First-principles data

At the r²SCAN+D3(BJ) level, ZrSn2S5Se in Cm shows a unit-cell volume of 426.3 Å³ and a number of atoms in the cell of 18. According to DFT-r2SCAN, Ru2TaGd in P4/mmm has a unit-cell volume of 71.20 Å³ and a number of atoms in the cell of 4.